Calculated properties

[r²SCAN+rVV10] film of ZnS (110) [F-43m] on LaAlO3 (10-14) [R-3c]: work of separation = 1.37 J/m², shortest distance across = 1.99 Å, interface dipole = 1.26 eV
[r²SCAN+rVV10] film of MgI2 (0001) [P-3m1] on Ge (111) [Fd-3m]: work of separation = 0.404 J/m², shortest distance across = 3.78 Å, interface dipole = -0.437 eV
[r²SCAN+rVV10] CoAl(110) on TiSi(001) (FeB structure): work of separation = 3.30 J/m², work of adhesion (at most twice the metal's surface energy) = 3.30 J/m², contact angle = 76 degrees, spacing = 1.81 Å
[r²SCAN+rVV10] film of CdZnTe2 (100) [P-4m2] [zincblende (110)] on Zn2V2O7 (021) [C2/m]: work of separation = 0.69 J/m², shortest distance across = 1.98 Å, interface dipole = -0.61 eV